DFT results

formula & symmetry & method & result \\
\hline
Mg₂Cu & P4/mmm & LDA & unit cell volume (Z = 1) 56.13 Å³ \\
Ni₆AgAuZn₄ & I4/mmm & PBEsol & unit cell volume 291.5 Å³; number of formula units Z 2 \\